Task: estimate the HSE06+SOC result for negative charge carriers (e⁻) in YAB (YAl₃B₄O₁₂) (R32).
Answer: Seebeck coefficient S at T = 900 K and doping concentration 1e+18 cm⁻³ -782 μV/K, Seebeck coefficient S at T = 900 K and doping concentration 1e+19 cm⁻³ -583 μV/K, Seebeck coefficient S at T = 900 K and doping concentration 1e+20 cm⁻³ -385 μV/K and Seebeck coefficient S at T = 900 K and doping concentration 1e+21 cm⁻³ -183 μV/K

Q: What does HSE06+SOC give for holes in keatite (SiO₂) (remark: The holes are so heavy that they may hop rather than move in bands, which the calculation assumes)?
A: The Seebeck coefficient S at T = 900 K and doping concentration 1e+18 cm⁻³ is 854 μV/K, the Seebeck coefficient S at T = 900 K and doping concentration 1e+19 cm⁻³ is 655 μV/K, the Seebeck coefficient S at T = 900 K and doping concentration 1e+20 cm⁻³ is 457 μV/K and the Seebeck coefficient S at T = 900 K and doping concentration 1e+21 cm⁻³ is 260 μV/K.

Q: What does r2SCAN+SOC give for holes in 2H delafossite GaCuO₂ (remark: The undoped crystal's own electrons and holes change the coefficient by 10 μV/K or more up to 10¹⁸ per cm³ at 900 K, and the second set's often at heavier doping and lower temperature too. Those values hang on the gap, and on giving electrons and holes the same relaxation time. r2SCAN usually makes a gap too narrow. HSE06 gives these bands a gap of 2.44 eV)?
A: The Seebeck coefficient S at T = 900 K and doping concentration 1e+18 cm⁻³ is 797 μV/K, the Seebeck coefficient S at T = 900 K and doping concentration 1e+19 cm⁻³ is 693 μV/K, the Seebeck coefficient S at T = 900 K and doping concentration 1e+20 cm⁻³ is 496 μV/K and the Seebeck coefficient S at T = 900 K and doping concentration 1e+21 cm⁻³ is 295 μV/K.

Task: estimate the HSE result for electrons in Y4Si2O7S3 (I41/amd).
Answer: Seebeck coefficient S at T = 900 K and doping concentration 1e+18 cm⁻³ -644 μV/K, Seebeck coefficient S at T = 900 K and doping concentration 1e+19 cm⁻³ -446 μV/K, Seebeck coefficient S at T = 900 K and doping concentration 1e+20 cm⁻³ -247 μV/K and Seebeck coefficient S at T = 900 K and doping concentration 1e+21 cm⁻³ -49 μV/K

Task: estimate the HSE06+SOC result for electrons in Ca2ZnSb2 (Cmc21).
Answer: Seebeck coefficient S at T = 900 K and doping concentration 1e+18 cm⁻³ -178 μV/K, Seebeck coefficient S at T = 900 K and doping concentration 1e+19 cm⁻³ -312 μV/K and Seebeck coefficient S at T = 900 K and doping concentration 1e+20 cm⁻³ -150 μV/K

Q: What does HSE06+SOC give for holes in BaSr3Si2 (Pmc21)?
A: The Seebeck coefficient S at T = 900 K and doping concentration 1e+18 cm⁻³ is -109 μV/K, the Seebeck coefficient S at T = 900 K and doping concentration 1e+19 cm⁻³ is 341 μV/K, the Seebeck coefficient S at T = 900 K and doping concentration 1e+20 cm⁻³ is 248 μV/K and the Seebeck coefficient S at T = 900 K and doping concentration 1e+21 cm⁻³ is 114 μV/K.

Q: What does HSE give for holes in melilite-type Be₂Ho₂SiO₇ (remark: The holes are so heavy that they may hop rather than move in bands, which the calculation assumes)?
A: The Seebeck coefficient S at T = 900 K and doping concentration 1e+18 cm⁻³ is 885 μV/K, the Seebeck coefficient S at T = 900 K and doping concentration 1e+19 cm⁻³ is 687 μV/K, the Seebeck coefficient S at T = 900 K and doping concentration 1e+20 cm⁻³ is 488 μV/K and the Seebeck coefficient S at T = 900 K and doping concentration 1e+21 cm⁻³ is 290 μV/K.

Task: estimate the HSE06+SOC result for negative charge carriers (e⁻) in ZnNa₂Ge (Cmcm).
Answer: Seebeck coefficient S at T = 900 K and doping concentration 1e+18 cm⁻³ -46 μV/K, Seebeck coefficient S at T = 900 K and doping concentration 1e+19 cm⁻³ -54 μV/K, Seebeck coefficient S at T = 900 K and doping concentration 1e+20 cm⁻³ -110 μV/K and Seebeck coefficient S at T = 900 K and doping concentration 1e+21 cm⁻³ -86 μV/K

Task: estimate the r2SCAN+SOC result for negative charge carriers (e⁻) in NbP₂ (C2/m) (remark: The undoped crystal's own electrons and holes change the coefficient by 10 μV/K or more up to 10²⁰ per cm³ at 300 K, up to 10²⁰ at 600 K and up to 10²⁰ at 900 K, and the second set's often at heavier doping and lower temperature too. Those values, of which some even have their sign reversed, hang on the overlap, and on giving electrons and holes the same relaxation time. r2SCAN can close a real gap. HSE06 gives these bands no gap).
Answer: Seebeck coefficient S at T = 900 K and doping concentration 1e+18 cm⁻³ -3 μV/K, Seebeck coefficient S at T = 900 K and doping concentration 1e+19 cm⁻³ -5 μV/K, Seebeck coefficient S at T = 900 K and doping concentration 1e+20 cm⁻³ -27 μV/K and Seebeck coefficient S at T = 900 K and doping concentration 1e+21 cm⁻³ -72 μV/K

Q: What does r2SCAN+SOC give for negative charge carriers (e⁻) in WMg₂CaN₄ (Pmn2₁)?
A: The Seebeck coefficient S at T = 900 K and doping concentration 1e+18 cm⁻³ is -785 μV/K, the Seebeck coefficient S at T = 900 K and doping concentration 1e+19 cm⁻³ is -587 μV/K, the Seebeck coefficient S at T = 900 K and doping concentration 1e+20 cm⁻³ is -390 μV/K and the Seebeck coefficient S at T = 900 K and doping concentration 1e+21 cm⁻³ is -204 μV/K.

Q: What does r2SCAN+SOC give for negative charge carriers (e⁻) in Ba(C₂H₂O₄)(C₂O₄)·2H₂O (C2/c) (remark: The electrons are so heavy that they may hop rather than move in bands, which the calculation assumes)?
A: The Seebeck coefficient S at T = 900 K and doping concentration 1e+18 cm⁻³ is -793 μV/K, the Seebeck coefficient S at T = 900 K and doping concentration 1e+19 cm⁻³ is -594 μV/K, the Seebeck coefficient S at T = 900 K and doping concentration 1e+20 cm⁻³ is -395 μV/K and the Seebeck coefficient S at T = 900 K and doping concentration 1e+21 cm⁻³ is -189 μV/K.

Task: estimate the r2SCAN+SOC result for electrons in NaLi2PO4 (Pnma).
Answer: Seebeck coefficient S at T = 900 K and doping concentration 1e+18 cm⁻³ -566 μV/K, Seebeck coefficient S at T = 900 K and doping concentration 1e+19 cm⁻³ -369 μV/K and Seebeck coefficient S at T = 900 K and doping concentration 1e+20 cm⁻³ -182 μV/K

Q: What does HSE06+SOC give for holes in orthorhombic BaF2 (Pnma) (remark: The holes are so heavy that they may hop rather than move in bands, which the calculation assumes)?
A: The Seebeck coefficient S at T = 900 K and doping concentration 1e+18 cm⁻³ is 898 μV/K, the Seebeck coefficient S at T = 900 K and doping concentration 1e+19 cm⁻³ is 700 μV/K, the Seebeck coefficient S at T = 900 K and doping concentration 1e+20 cm⁻³ is 502 μV/K and the Seebeck coefficient S at T = 900 K and doping concentration 1e+21 cm⁻³ is 305 μV/K.

Q: What does HSE06+SOC give for negative charge carriers (e⁻) in α-AlO₂H?
A: The Seebeck coefficient S at T = 900 K and doping concentration 1e+18 cm⁻³ is -519 μV/K, the Seebeck coefficient S at T = 900 K and doping concentration 1e+19 cm⁻³ is -323 μV/K and the Seebeck coefficient S at T = 900 K and doping concentration 1e+20 cm⁻³ is -144 μV/K.

Task: estimate the r2SCAN+SOC result for holes in Ag2CdSnTe2Se2 (Fmm2) (remark: The undoped crystal's own electrons and holes change the coefficient by 10 μV/K or more up to 10¹⁹ per cm³ at 300 K, up to 10²⁰ at 600 K and up to 10²⁰ at 900 K, and the second set's often at heavier doping and lower temperature too. Those values, of which some even have their sign reversed, hang on the gap, and on giving electrons and holes the same relaxation time. r2SCAN usually makes a gap too narrow. HSE06 gives these bands a gap of 0.35 eV).
Answer: Seebeck coefficient S at T = 900 K and doping concentration 1e+18 cm⁻³ -33 μV/K, Seebeck coefficient S at T = 900 K and doping concentration 1e+19 cm⁻³ 7 μV/K, Seebeck coefficient S at T = 900 K and doping concentration 1e+20 cm⁻³ 202 μV/K and Seebeck coefficient S at T = 900 K and doping concentration 1e+21 cm⁻³ 116 μV/K

Q: What does r2SCAN+SOC give for holes in AlInO₃ (P6₃/mmc)?
A: The Seebeck coefficient S at T = 900 K and doping concentration 1e+18 cm⁻³ is 871 μV/K, the Seebeck coefficient S at T = 900 K and doping concentration 1e+19 cm⁻³ is 673 μV/K, the Seebeck coefficient S at T = 900 K and doping concentration 1e+20 cm⁻³ is 475 μV/K and the Seebeck coefficient S at T = 900 K and doping concentration 1e+21 cm⁻³ is 279 μV/K.